DFT results

When Bi2ScGaO6 [P21/c] is calculated with r2SCAN shifted to the HSE06 gap with spin–orbit coupling, the real part of the refractive index for E ∥ b at 589 nm is 2.58, the refractive index at 589 nm nearly normal to the ab plane is 2.63 and the refractive index at 589 nm in a direction 8° from the a axis is 2.65.
We ran r2SCAN shifted to the HSE06 gap on Sr6Mg7H26 [C2/m, monoclinic] and found that its refractive index at 589 nm in a direction 64° from the a axis is 1.99, its refractive index at 589 nm at 25° to the c axis is 2.00 and its real part of the refractive index for E ∥ b at 589 nm is 2.01.
We ran r2SCAN+rVV10 shifted to the HSE06 gap on C10H10F2O4S2 [P-1, triclinic] and found that its refractive index n at 44° from [010] (λ = 589 nm) is 1.62, its refractive index at 589 nm in a direction 39° from the a axis is 1.79 and its refractive index at 589 nm at 30° to the c axis is 1.82.
When orthorhombic perovskite CaZrS3 is calculated with r2SCAN shifted to the HSE06 gap, the real part of the refractive index for E ∥ a at 589 nm is 3.43, the real part of the refractive index for E ∥ b at 589 nm is 3.28 and the index of refraction for c-polarized light (589 nm) is 3.32.
When CeMgTcN3 [P21/m, monoclinic] is calculated with r2SCAN shifted to the HSE06 gap, the real part of the refractive index for E ∥ b at 589 nm is 4.25, the refractive index n for 589 nm light polarised nearly normal to the b–c plane is 3.22 and the refractive index at 589 nm at 8° to the c axis is 4.31.
We ran r2SCAN+U shifted to the HSE06 gap on MnHfTaO6 [P42nm, tetragonal] and found that its ordinary refractive index at 589 nm is 2.15 and its index of refraction for c-polarized light (589 nm) is 2.35.
When BaSnSiSe4 [P21/m, monoclinic] is calculated with r2SCAN+rVV10 shifted to the HSE06 gap, the refractive index at 589 nm at 25° to the c axis is 2.90, the real part of the refractive index for E ∥ b at 589 nm is 2.93 and the refractive index at 589 nm in a direction 44° from the a axis is 2.97.
When Na2MgI2Br2 [Cmmm, orthorhombic] is calculated with r2SCAN+rVV10 shifted to the HSE06 gap, the real part of the refractive index for E ∥ a at 589 nm is 1.88, the real part of the refractive index for E ∥ b at 589 nm is 1.86 and the index of refraction for c-polarized light (589 nm) is 1.89.